DFT results

NbCuGe (P4/nmm)
functional: DFT (r2SCAN)
unscreened plasma energy of free electrons: 2.54 eV
least unscreened plasma energy over polarisations: 2.47 eV
lowest plasmon: 19.49 eV
sunlight absorbed by an opaque piece: 44 %
daylight through a 10 nm film: 22 %
width of hyperbolic range: 0.00 eV

CdSnSSe (No. 166)
functional: PET-MAD-S 1.6 (machine-learned potential)
formation energy: -0.55 eV/atom

Ag3AsO4 (R3c), electrons
functional: HSE06+SOC
Seebeck coefficient at 300 K (doping 1e+18 per cm³): -365 μV/K
Seebeck coefficient at 300 K (doping 1e+19 per cm³): -178 μV/K
Seebeck coefficient at 300 K (doping 1e+20 per cm³): -51 μV/K

K2Pa2PuTe6 (No. 12)
functional: r2SCAN+rVV10
volume: 39.1 Å³/atom

glassy GeSbTeS (atomic ratio Ge:Sb:Te:S = 9:15:56:20)
functional: r2SCAN+rVV10
remark: a learned potential made the glass
static dielectric constant: 28.1

HgZnTe2 (Pmn21)
functional: r2SCAN+rVV10
bulk over shear modulus: 2.65
longitudinal sound speed: 3.18 km/s
transverse sound speed: 1.59 km/s
mean sound speed: 1.79 km/s
Debye temperature: 169 K
minimum lattice thermal conductivity: 0.36 W/(m K)

NbV2Ge6 (C222)
functional: DFT (r2SCAN)
nearest neighbours (Ge–Ge): 2.58 Å
nearest neighbours (V–Ge): 2.59 Å
nearest neighbours (Nb–Ge): 2.67 Å

Pd2Zn (No. 139)
functional: DFT (r2SCAN)
absorption of a small sphere in water (400 to 700 nm): 23 μm²/μm³
absorption of a small sphere in water (700 to 1350 nm): 5.5 μm²/μm³